DFT results

According to r²SCAN+rVV10, La$_6$P$_3$SeS$_2$ (C2/m) has a width of the hyperbolic region of 0.00 eV and a ⟨ε$_2$^inter⟩ (800–2500 nm) of 1.1.
According to DFT-r2SCAN, Ta$_2$Pt$_3$Zn (P4/mmm) has an ε$_2$^inter(3 eV) of 14 and an ε$_2$^inter(5 eV) of 11.
At the HISS level, Be4SO3 (Amm2) (+2% biaxial strain in the (001) plane) shows a calculated minimum direct band gap of 5.054 eV.
According to PBE0, Al$_4$GeO$_8$ (C2/m) has a calculated minimum direct band gap of 6.81 eV and a volumetric mass density of 4.00 g/cm3. In the lab, Al4GeO8 (phase not stated) shows a density of 3.63 g/cm³.
At the DFT-r2SCAN level, Y$_7$Ir$_2$Te$_2$ (Imm2) shows a real part of the dielectric function at 633 nm of 1.1 and an imaginary part of the dielectric constant at a wavelength of 633 nm of 12.
According to DFT-r2SCAN, YGa$_2$Al$_2$ (I4/mmm) has a Ga–Ga nearest-neighbor distance of 2.43 angstrom, a nearest-neighbour Ga–Al distance of 2.58 angstrom and a nearest-neighbour Y–Ga distance of 3.16 angstrom.
At the r²SCAN+rVV10 level, BaSnS$_2$ (Pmn2$_1$) shows an EFG tensor eigenvalue V$_{zz}$ for Ba of 9.29 ×10²¹ V/m², an asymmetry parameter η of the Ba EFG tensor of 0.88, a magnitude of the Ba quadrupole coupling constant of 53.0 MHz, a highest Ba NQR frequency of 29.8 MHz, an EFG tensor eigenvalue V$_{zz}$ for Sn of -7.09 ×10²¹ V/m² and an asymmetry parameter η of the Sn EFG tensor of 0.76.
According to r²SCAN+rVV10, Cs$_2$ReO$_2$S$_2$ (C2/c) has an energy above the ground-state hull of 47 meV per atom, a cohesion energy of 4.56 eV atom⁻¹, a volumetric mass density of 4.80 g/cm3 and a formation energy per atom including spin-orbit coupling of -1.498 eV atom⁻¹.